DFT results

HSE predicts that the (10-10) surface of Fr3OI in P63/mmc (21.1 Å film) (remark: doubtful: it includes the strain energy of another functional's geometry) has a specific surface energy of 0.07 J m-2. r²SCAN predicts that a (121)-oriented surface of Pt7PdS8 in P-4, #81 has a specific surface energy of 1.05 J m-2. r²SCAN predicts that the (110) surface of ZrTi2Ge in P42/n has a specific surface energy of 1.69 J m-2. TM predicts that a (100)-oriented surface of Al2Ni in Immm, #71 (7.8 Å thick layer) (remark: doubtful: it includes the strain energy of another functional's geometry) has a specific surface energy of 1.90 J m-2. r²SCAN gives a (0001)-oriented surface of ZrSe2 (zirconium diselenide) in P6_3/mmc, #194 a specific surface energy of 0.58 J m-2. GGA-PBEsol gives a (100)-oriented surface of ZnNi4O5 in C2/m, #12 (8.5 Å thick layer) (remark: not the ground state; doubtful) a specific surface energy of 0.46 J m-2. r²SCAN predicts that a (111)-oriented surface of La2Pb2O7 in Fd-3m, #227 has a specific surface energy of 1.01 J m-2. r²SCAN gives a (211)-oriented surface of ZnCo2Zr2 in P4/mbm, #127 a specific surface energy of 1.88 J m-2. r2SCAN+rVV10 predicts that a (15-1)-oriented surface of Nb4Bi5AgO18 in Cm, #8 has a specific surface energy of 1.08 J m-2. r²SCAN gives a (133)-oriented surface of Zn5Cu4La2 in Fmmm, #69 a specific surface energy of 1.20 J m-2. r²SCAN predicts that a (611)-oriented surface of Nb4P3 in I-43d, #220 has a specific surface energy of 1.69 J m-2. r²SCAN gives a (0001)-oriented surface of Sc4CO3 in R-3m, #166 a specific surface energy of 1.33 J m-2.